Calculated properties

crystal  symmetry  system  method  result
bromine azide  Cmc2_1, orthorhombic  4 GPa  HSE06+BSE  ground-state direct-exciton binding energy 1.675 eV
Mg2PbCl6  P-31m  -1.5% biaxial strain in the (0001) plane  HSE06+BSE  ground-state direct-exciton binding energy 0.795 eV; spectral position of the lowest-energy bright exciton 4.468 eV; refractive index n at 589 nm with electron-hole interaction 2.077
ordered BCl1.5I1.5  P-6, hexagonal  -  HSE06+BSE  ground-state direct-exciton binding energy 2.484 eV; spectral position of the lowest-energy bright exciton 2.650 eV
indium niobate  P2/c, monoclinic  -  HSE06+BSE  ground-state direct-exciton binding energy 0.551 eV; spectral position of the lowest-energy bright exciton 4.525 eV; refractive index n at 589 nm with electron-hole interaction 2.314
BaTiAs2O8  P-3  -  HSE06+BSE  ground-state direct-exciton binding energy 1.038 eV; spectral position of the lowest-energy bright exciton 3.602 eV; strong-absorption onset (α = 10 μm⁻¹) 3.770 eV; reflectance at 589 nm 11.84 %; index of refraction at 589 nm 2.049
SrP2PtO6  R-3, rhombohedral  same cell size and shape as SrB2PtO6  HSE06+BSE  ground-state direct-exciton binding energy 0.748 eV; spectral position of the lowest-energy bright exciton 2.175 eV
Sc2Al3BN6  R3  +3% biaxial strain in the (0001) plane  HSE06+BSE  ground-state direct-exciton binding energy 0.583 eV; spectral position of the lowest-energy bright exciton 3.916 eV; refractive index n at 589 nm with electron-hole interaction 2.528
CsK2TlF4  Cm  -  HSE06+BSE  ground-state direct-exciton binding energy 1.358 eV; spectral position of the lowest-energy bright exciton 4.002 eV; refractive index n at 589 nm with electron-hole interaction 1.794
SrAlInSnO6  R3, rhombohedral  -  HSE06+BSE  ground-state direct-exciton binding energy 0.623 eV; refractive index n at 589 nm with electron-hole interaction 1.877
K2HgSiSe4  I-42m, tetragonal  -  HSE06+BSE  ground-state direct-exciton binding energy 0.517 eV; spectral position of the lowest-energy bright exciton 2.306 eV
C8H6Se2  P21/c  at 2 GPa  HSE06+BSE  ground-state direct-exciton binding energy 0.681 eV; spectral position of the lowest-energy bright exciton 2.589 eV
BaFeSbO6  P312  on the lattice of BaRuSbO6  HSE06+BSE  ground-state direct-exciton binding energy 1.085 eV; spectral position of the lowest-energy bright exciton 1.799 eV